DFT results

sodium bismuth cobalt chloride (NaBiCoCl6) (space group P-31c); r²SCAN+U+rVV10; theoretical least direct gap: 3.14 eV; theoretical band gap with spin-orbit coupling: 2.98 eV
C16H14INO (space group P21); DFT-HSE06; theoretical least direct gap: 4.17 eV; theoretical band gap with spin-orbit coupling: 4.13 eV; theoretical least direct gap with spin-orbit coupling: 4.15 eV
tantalum molybdenum sulfide (TaMoS4) (space group Pm); DFT-HSE06; theoretical least direct gap: 0.74 eV
lithium thallium molybdenum fluoride (Li2Tl3MoF9) (space group P-3m1); DFT-HSE06; theoretical least direct gap: 2.27 eV
strontium silver tungsten oxide (SrAgW2O8) (space group P-1); DFT-HSE06; theoretical least direct gap: 1.89 eV; theoretical band gap with spin-orbit coupling: 1.64 eV
AgV2(PO4)(P2O7) (space group C2/c); DFT-HSE06; theoretical least direct gap: 2.89 eV
potassium strontium neptunium bromide (KSrNpBr6) (space group P-31c); r²SCAN+U; theoretical least direct gap: 2.88 eV; theoretical band gap with spin-orbit coupling: 2.72 eV
potassium europium bromide (KEuBr3) (space group Cmcm); DFT-HSE06; theoretical least direct gap: 3.22 eV
zirconium tin bromide (ZrSn2Br8) (space group C2/m); DFT-HSE06; theoretical least direct gap: 3.01 eV; theoretical band gap with spin-orbit coupling: 2.81 eV; theoretical least direct gap with spin-orbit coupling: 2.97 eV
strontium erbium indium bromide (SrErInBr6) (space group P-31c); DFT-HSE06 (remark: 4f levels left out); theoretical least direct gap: 4.06 eV
barium copper palladium fluoride (BaCuPdF6) (space group C2); DFT-HSE06; theoretical least direct gap: 4.40 eV
C2NF3 (space group R3m); HSE06+D3; theoretical least direct gap: 9.25 eV; density: 1.55 g/cm³; energy above competing phases: 365 meV/atom
HgAlSbTe (space group Pmm2); DFT-r2SCAN; theoretical least direct gap: 0.06 eV
CsC2N2I3 (space group Pmmn); DFT-HSE06; theoretical least direct gap: 4.53 eV; theoretical band gap with spin-orbit coupling: 4.10 eV; theoretical least direct gap with spin-orbit coupling: 4.31 eV
BaMg2Bi2 intermetallic (space group P-3m1); DFT-HSE06; theoretical least direct gap: 1.12 eV; theoretical band gap with spin-orbit coupling: 0.48 eV; theoretical least direct gap with spin-orbit coupling: 0.48 eV
Ca(BC4N4)2·3H2O (space group P-1); r²SCAN+rVV10; theoretical least direct gap: 5.83 eV